First-principles data

formula & symmetry & method & result \\
\hline
Fe2SnSb2 & C2/c & r2SCAN meta-GGA & magnitude of ms(Fe) with SOC 2.49 μB \\
tetragonal Pt14NiNb & P4/mmm & r2SCAN meta-GGA & magnitude of ms(Ni) with SOC 1.08 μB \\
trigonal InMnTlF6 & P-31c & r2SCAN+U & magnitude of ms(Mn) with SOC 4.28 μB; net μ_spin (SOC) 5.00 μB per formula unit \\
Mn3Pt12Sb & P4/mmm & r2SCAN meta-GGA & magnitude of ms(Mn) with SOC 4.08 μB \\
trigonal NpTlLiF6 & P-31c & r2SCAN meta-GGA & magnitude of ms(Np) with SOC 2.44 μB \\
MnSnO4 & Cmmm & r2SCAN+U & magnitude of ms(Mn) with SOC 2.65 μB \\
tetragonal ZrGdSb & I4/mmm & r2SCAN+rVV10 & magnitude of ms(Gd) with SOC 7.25 μB; net μ_spin (SOC) 7.71 μB per formula unit \\
orthorhombic Mn4Hf3P4 & Immm & r2SCAN meta-GGA & magnitude of ms(Mn) with SOC 2.51 μB \\
rhombohedral RuTl6O6 & R-3 & r2SCAN meta-GGA & magnitude of ms(Ru) with SOC 1.15 μB; net μ_spin (SOC) 1.98 μB per formula unit \\
monoclinic PuBi2Tl3Te6 & C2/m & r2SCAN+rVV10 & magnitude of ms(Pu) with SOC 4.80 μB \\
monoclinic Al3AcEuO7 & P21 & r2SCAN meta-GGA & magnitude of ms(Eu) with SOC 6.71 μB; net μ_spin (SOC) 6.96 μB per formula unit \\
tetragonal UPSe & P4/nmm & r2SCAN meta-GGA & magnitude of ms(U) with SOC 2.11 μB; net μ_spin (SOC) 2.31 μB per formula unit \\